Simulation summary

| Compound | Symmetry | System | Method | Cleavage energy [J/m^2] |
|---|---|---|---|---|
| WSTe | R3m | sheet, 1 layer | r2SCAN+D3(BJ) | 0.53 |
| α-platinum dioxide | P-3m1 | nanosheet, 3L | r2SCAN+D3(BJ) | 0.50 |